Calculated properties

1. tetragonal Rb2IrBr2F4 (I4/mmm): DFT (r2SCAN) mean Bader basin volume V_Bader of Rb 28.1 Å³, mean Bader basin volume V_Bader of Ir 13.2 Å³, mean Bader basin volume V_Bader of Br 34.5 Å³, mean Bader basin volume V_Bader of F 16.4 Å³
2. cubic Co10AlB3 (Fm-3m): DFT (r2SCAN) mean Bader basin volume V_Bader of Co 11.1 Å³, mean Bader basin volume V_Bader of Al 5.7 Å³, mean Bader basin volume V_Bader of B 7.4 Å³
3. CeCu2Al5 (Immm): DFT (r2SCAN) mean Bader basin volume V_Bader of Ce 22.0 Å³, mean Bader basin volume V_Bader of Cu 26.2 Å³, mean Bader basin volume V_Bader of Al 12.7 Å³
4. rhombohedral K7SrLu2B15O30 (R32): DFT (r2SCAN) mean Bader basin volume V_Bader of K 20.5 Å³, mean Bader basin volume V_Bader of Sr 18.5 Å³, mean Bader basin volume V_Bader of Lu 12.3 Å³, mean Bader basin volume V_Bader of B 1.6 Å³, mean Bader basin volume V_Bader of O 17.2 Å³
5. orthorhombic RbSb(SO4)F2 (Pna21): DFT (r2SCAN) mean Bader basin volume V_Bader of Rb 26.2 Å³, mean Bader basin volume V_Bader of Sb 18.8 Å³, mean Bader basin volume V_Bader of S 3.6 Å³, mean Bader basin volume V_Bader of O 16.4 Å³, mean Bader basin volume V_Bader of F 15.6 Å³
6. MnFe2 (I4/mmm): DFT (r2SCAN) mean Bader basin volume V_Bader of Mn 11.9 Å³, mean Bader basin volume V_Bader of Fe 12.4 Å³
7. monoclinic RbNaBeCl4 (P21/m): r2SCAN+rVV10 mean Bader basin volume V_Bader of Rb 27.7 Å³, mean Bader basin volume V_Bader of Na 9.6 Å³, mean Bader basin volume V_Bader of Be 1.8 Å³, mean Bader basin volume V_Bader of Cl 32.8 Å³
8. hexagonal Rb8SnO6 (P63cm): r2SCAN+rVV10 mean Bader basin volume V_Bader of Rb 26.9 Å³, mean Bader basin volume V_Bader of Sn 15.4 Å³, mean Bader basin volume V_Bader of O 20.8 Å³
9. CsKZnSn (P21/m): DFT (r2SCAN) mean Bader basin volume V_Bader of Cs 43.3 Å³, mean Bader basin volume V_Bader of K 25.6 Å³, mean Bader basin volume V_Bader of Zn 29.0 Å³, mean Bader basin volume V_Bader of Sn 58.8 Å³
10. orthorhombic Ce3RhPt2InPb2 (Amm2): DFT (r2SCAN) mean Bader basin volume V_Bader of Ce 20.9 Å³, mean Bader basin volume V_Bader of Rh 21.5 Å³, mean Bader basin volume V_Bader of Pt 27.5 Å³, mean Bader basin volume V_Bader of In 21.6 Å³, mean Bader basin volume V_Bader of Pb 25.8 Å³
11. Fe2Al (Pnma): DFT (r2SCAN) mean Bader basin volume V_Bader of Fe 14.7 Å³, mean Bader basin volume V_Bader of Al 7.9 Å³
12. monoclinic Y6As5P (C2/m): DFT (r2SCAN) mean Bader basin volume V_Bader of Y 15.5 Å³, mean Bader basin volume V_Bader of As 33.6 Å³, mean Bader basin volume V_Bader of P 32.1 Å³